Simulation summary

Al1 As1 Ga1 Sb1 (space group R3m) was studied in PET-OMat-S+D3(BJ) (machine-learned potential), where its volume of the conventional unit cell (hexagonal axes, 12 atoms) equals 312.7 Å³. Co1 F7 Mn1 Y1 (space group Cc) was studied in r²SCAN+U, where its unit cell volume equals 496.4 Å³ and its number of atoms in the cell equals 40. Hg2 O4 S1 (space group P2/c) was studied in vdW-DF3-opt2, where its unit-cell volume (14 atoms) equals 237.6 Å³. LiNbO3-type ZnGeO3 was studied in DFT-r2SCAN, where its unit cell volume (hexagonal axes) equals 284.4 Å³ and its number of atoms in the cell equals 30. Co1 Li3 Mn1 Ni1 O6 (space group C2) was studied in r²SCANh, where its unit cell volume equals 198.5 Å³ and its number of formula units Z equals 2. Within DFT-r2SCAN, Sr4SbBr5 (space group C2/m) is found to have a unit cell volume of 773.2 Å³ and a number of formula units Z of 2. Be3 N4 Re1 (space group I-42m) was studied in DFT-r2SCAN, where its volume of the unit cell equals 142.2 Å³ and its number of atoms in the cell equals 16. Ag1 Cu1 Si2 Sr1 (space group I-4m2) was studied in rMS-RPBEl, where its volume of the unit cell equals 189.0 Å³, its number of formula units Z equals 2 and its volume per atom equals 18.90 Å³. Within DFT-r2SCAN, Zr2InN (space group P63/mmc) is found to have a unit cell volume of 139.7 Å³ and a number of formula units Z of 2. Within LAK, C5 Hf2 Ti2 W1 (space group R3m) is found to have a cell volume (hexagonal axes, Z = 3) of 337.9 Å³. Within DFT-PBEsol, NaBiPI (space group R3m) is found to have a unit cell volume (hexagonal axes) of 344.1 Å³, a number of atoms in the cell of 12 and a volume per atom of 28.67 Å³. Within r²SCAN+rVV10, CdZrBr6 (space group P-31c) is found to have a unit cell volume of 495.4 Å³ and a number of atoms in the cell of 16. Within r²SCAN+rVV10, (C4H4N2)(C2I2F4) (space group P-1) is found to have a cell volume (Z = 1) of 253.8 Å³. Within SevenNet-0 (machine-learned potential), A15 Cr is found to have a unit cell volume (8 atoms) of 93.92 Å³. SrO2 (space group P1) was studied in DFT-r2SCAN, where its conventional cell volume (Z = 3) equals 136.3 Å³. B1 N1 (space group F-43m) was studied in AM05, where its unit cell volume (Z = 4) equals 46.79 Å³.